| formula | symmetry | case | method | remark | result |
|---|---|---|---|---|---|
| trigonal HfTe2(0001) covered by cubic Pt(111), lattice match 2 | - | - | r2SCAN+rVV10 | - | work of separation 1.16 J/m²; shortest distance across 2.61 Å; contact potential 1.04 eV |
| Ge7As7Te43S43 glass (at.%) | - | - | r2SCAN+rVV10 | a learned potential made the glass; this method failed its lab check; its conductivities tend to be low | Allen-Feldman thermal conductivity (600 K) 0.141 W/(m K) |
| Nb2Rh3Pd3 | Pmmm, orthorhombic | - | r2SCAN | - | electrons per atom (filled shells, Nb 4d) 4.0; band centre from the Fermi level (filled shells, Nb 4d) -3.34 eV; electrons per atom (filled shells, Rh 4d) 8.3; band centre from the Fermi level (filled shells, Rh 4d) -2.81 eV; electrons per atom (filled shells, Pd 4d) 9.2; band centre from the Fermi level (filled shells, Pd 4d) -3.61 eV |
| (110)-oriented SmPt4In surface | F-43m, cubic | terminated by a half-occupied layer of Pt over SmPt2In | r2SCAN | - | work function 4.16 eV |
| MgRh2Bi4 | R-3m, rhombohedral | - | r2SCAN+rVV10 | - | field gradient Vzz (Mg) -2.72 ×10²¹ V/m²; field gradient's asymmetry (Mg) 0.00; quadrupole coupling size (Mg) 13.1 MHz; highest NQR line (Mg) 3.93 MHz; field gradient Vzz (Rh) 2.18 ×10²¹ V/m²; field gradient's asymmetry (Rh) 0.00 |
| Ca2In5Sn | Pbam, orthorhombic | - | r2SCAN | - | states at the Fermi level per eV per atom of its element (Ca 3d) 0.39; states at the Fermi level per eV per atom of its element (In 5s) 0.10; states at the Fermi level per eV per atom of its element (In 5p) 0.34; states at the Fermi level per eV per atom of its element (Sn 5s) 0.087; states at the Fermi level per eV per atom of its element (Sn 5p) 0.38 |
| La2Ge2VN5 | P-4, tetragonal | - | r2SCAN | - | volume 15.8 Å³/atom |
| Y2Pd2In | C2/c, monoclinic | - | r2SCAN | - | formation energy -0.87 eV/atom |